At the rSCAN level, SrAs [P-62m] shows a calculated band gap of 0.32 eV. According to DFT-r2SCAN, Ti4MoSb [P4/mmm] has a calculated band gap of 0.00 eV. At the DFT-HSE06 level, K2NiP2 [Cmcm] shows a calculated band gap of 1.86 eV. At the r2SCAN+U level, NiMnO(PO4) [C2/c] shows a calculated band gap of 1.01 eV.